{"formula": "Ta₄Mo₃", "sg": "P6/mmm, No. 191", "xc": "TM", "unit cell volume [Å³]": 121.4, "number of atoms in the cell": 7}
{"formula": "Co3Ga4", "sg": "C2/m", "xc": "PBEsol", "unit cell volume (Z = 2) [Å³]": 177.4}
{"formula": "Mo₆NiGa", "sg": "Pm-3, No. 200", "xc": "SevenNet-0 (machine-learned potential)", "unit cell volume [Å³]": 121.6, "number of formula units Z": 1}
{"formula": "AlSiTe3", "sg": "P-31m", "xc": "r2SCAN+D4", "unit cell volume [Å³]": 293.9, "number of atoms in the cell": 10}
{"formula": "ScZrMn₃Ga", "sg": "P6₃mc, No. 186", "xc": "r2SCAN", "unit cell volume (Z = 2) [Å³]": 202.4}
{"formula": "PtPd₅", "sg": "P-6m2, No. 187", "xc": "SCAN", "unit cell volume [Å³]": 88.92, "number of atoms in the cell": 6}
{"formula": "φ-AgIn₂", "sg": "I4/mcm, No. 140", "xc": "HSE06", "unit cell volume (12 atoms) [Å³]": 272.1}
{"formula": "Te4O9", "sg": "P-3", "xc": "HSE06+D3", "unit cell volume [Å³]": 381.2, "number of atoms in the cell": 26, "volume per atom [Å³]": 14.66}
{"formula": "ZrIr₃Ge₂Si₂", "sg": "Pm, No. 6", "xc": "r2SCAN+rVV10", "unit cell volume (8 atoms) [Å³]": 133.6, "volume per atom [Å³]": 16.70}
{"formula": "HfZr5GaBi2", "sg": "Amm2", "xc": "MS1", "unit cell volume [Å³]": 403.8, "number of formula units Z": 2, "volume per atom [Å³]": 22.43}
{"formula": "GaAl₂As₃", "sg": "P3m1, No. 156", "xc": "PBEsol", "unit cell volume (6 atoms) [Å³]": 137.9}
{"formula": "Ta₉Mo", "sg": "C2/m, No. 12", "xc": "MACE-MPA-0 (machine-learned potential)", "unit cell volume [Å³]": 359.2, "number of atoms in the cell": 20, "volume per atom [Å³]": 17.96}
{"formula": "GaS", "sg": "R-3m", "xc": "PET-MAD-S 1.6+D3(BJ) (machine-learned potential)", "unit cell volume (hexagonal axes) [Å³]": 256.4, "number of atoms in the cell": 12}
{"formula": "Zn5S3SeTe", "sg": "R3m", "xc": "Stillinger-Weber (force field)", "unit cell volume (hexagonal axes, 30 atoms) [Å³]": 670.0}
{"formula": "Ti₃MoC₂N₂", "sg": "P4mm, No. 99", "xc": "GFN1-xTB (tight binding)", "unit cell volume (8 atoms) [Å³]": 76.96}
{"formula": "Eu₂IrAl₃", "sg": "P6₃/mmc, No. 194", "xc": "PBE+U", "unit cell volume (Z = 2) [Å³]": 253.9}
{"formula": "tetragonal LaOF", "xc": "MACE-MPA-0 (machine-learned potential)", "unit cell volume (6 atoms) [Å³]": 98.61}
{"formula": "Ge2STe", "sg": "P4/mmm", "xc": "PBEsol", "unit cell volume [Å³]": 90.76, "number of formula units Z": 1}
{"formula": "YCrO4", "sg": "I41/amd", "xc": "PBE", "unit cell volume [Å³]": 322.8, "number of formula units Z": 4}
{"formula": "Ruddlesden-Popper Ba₂SnO₄", "sg": "I4/mmm, No. 139", "xc": "r2SCAN", "unit cell volume [Å³]": 230.6, "number of formula units Z": 2, "volume per atom [Å³]": 16.47}
{"formula": "antifluorite Mg₂Ge", "xc": "PBE", "unit cell volume [Å³]": 264.9, "number of atoms in the cell": 12}
{"formula": "matlockite-type GdOCl", "xc": "r2SCAN", "unit cell volume [Å³]": 104.6, "number of formula units Z": 2, "volume per atom [Å³]": 17.44}
{"formula": "LaSc₃", "sg": "P-6m2, No. 187", "xc": "HSEsol", "unit cell volume [Å³]": 108.5, "number of atoms in the cell": 4, "volume per atom [Å³]": 27.12}
{"formula": "FePd2Cu", "sg": "I4/mmm", "xc": "EAM (force field)", "unit cell volume [Å³]": 107.3, "number of atoms in the cell": 8}